First-principles data

Task: estimate the r²SCAN+rVV10 result for CsCaCl3 in I4/mcm.
Answer: magnetic moment 0.00 μB per formula unit

Task: estimate the GGA-PBE result for Co1 Ti2 in I4/mmm.
Answer: net magnetic moment per f.u. 0.34 μ_B

Q: What does OFR2 give for Co1 Ni1 O2 Te2 in P4mm (remark: another spin order may be lower)?
A: The total magnetic moment is 0.87 μB/formula unit.

Q: What does r²SCAN+rVV10 give for Li2PbCd13Se16 in I-42m?
A: The magnetic moment is 0.00 μB/formula unit.

Task: estimate the r²SCAN+rVV10 result for Te3 Y2 in R$\bar{3}$m.
Answer: magnetic moment 0.00 μB per formula unit

Q: What does r²SCAN give for Cd2SiO4 in Fd-3m?
A: The magnetic moment is 0.00 μB per formula unit.

Q: What does r²SCAN+rVV10 give for Be1 Hf1 Ni1 S4 in P3m1?
A: The net moment is 0.11 μB/formula unit.

Task: estimate the r²SCAN+rVV10 result for Cu1 Lu6 Sn2 in P$\bar{6}$2m.
Answer: magnetic moment 3.9 μB per formula unit

Task: estimate the r²SCAN result for O4 Se6 Si5 in C222$_1$.
Answer: magnetic moment 0.00 μB per formula unit

Q: What does r²SCAN give for Ir1 O8 Ru1 Sr4 in C2/m (remark: another spin order may be lower)?
A: The net magnetic moment is 3.02 μB/formula unit.

Q: What does r²SCAN+U give for Sr2MnFeO6 in P4/mmm?
A: The total magnetic moment is 7.28 μB/formula unit.

Task: estimate the r²SCANh result for Ba16HfZr12Ti3O48 in I4mm.
Answer: net moment 0.00 μB/formula unit

Q: What does GGA-PBE give for Cr1 F5 Ga1 in Immm (remark: other calculations of this phase find no net moment)?
A: The net moment is 4.00 μB/formula unit.

Task: estimate the r²SCAN result for Fe12As5 in R32.
Answer: total magnetic moment 28.74 μB per formula unit

Task: estimate the GGA-PBEsol result for PtNi3Cu2 in P-3m1 (remark: another spin order may be lower).
Answer: net magnetic moment 1.53 μB per formula unit

Task: estimate the r²SCAN result for F6 Hg1 Re1 in P4/m.
Answer: total magnetic moment 0.00 μB per formula unit

Task: estimate the r²SCANh result for N2 O11 Sr2 Ti6 in C2/m.
Answer: total spin moment per formula unit 0.00 μB

Task: estimate the r²SCAN result for Ta2O4ICl in Amm2.
Answer: total spin moment 0.00 μB/formula unit

Q: What does HSE give for Li3Bi5(PO4)6 in P1?
A: The total spin moment is 0.00 μB per formula unit.

Task: estimate the r²SCAN result for LiZnTlSb2 in Fmm2.
Answer: net moment 0.00 μB/formula unit

Task: estimate the GGA-PBEsol result for B4 Cd1 Fe4 Pb1 in Cmmm (remark: another spin order may be lower).
Answer: net moment per formula unit 4.28 μB

Q: What does HSE give for Be1 O4 Se1 Th2 in Pbcm?
A: The total moment μ$_{tot}$ is 0.00 μB per formula unit.

Q: What does r²SCAN give for Ba1 Pt4 Y3 in Pmmn?
A: The net moment is 0.00 μB/formula unit.

Q: What does PBEsol+SOC give for Co2 Pd1 Sc3 in P4/mmm?
A: The magnetic moment is 0.82 μB/formula unit.

Task: estimate the r²SCAN result for Ni3 W1 in Cm.
Answer: net magnetic moment per f.u. 0.00 μ_B

Q: What does r²SCAN+rVV10 give for Al1 C1 in R$\bar{3}$m?
A: The total spin moment per formula unit is 0.00 μB.

Q: What does r²SCAN give for Sc2Cr4Ni3C3 in C2/c?
A: The magnetic moment is 6.69 μB per formula unit.

Q: What does r²SCAN+rVV10 give for Ag1 I3 K4 in Pm$\bar{3}$m?
A: The magnetic moment per formula unit is 0.00 μB.

Q: What does r²SCAN give for Mg2 N2 Sr1 in C2/m?
A: The total spin moment is 0.00 μB per formula unit.

Task: estimate the r²SCAN result for Sr2ScRuO6 in I4/m.
Answer: total magnetic moment 0.00 μB per formula unit

Task: estimate the vdW-DF result for Ti2YScO6 in P3m1 (remark: another spin order may be lower).
Answer: total spin moment 2.0 μB/formula unit

Q: What does HSE give for Ba1 N4 Sn1 W1 in I$\bar{4}$?
A: The total magnetic moment is 0.00 μB per formula unit.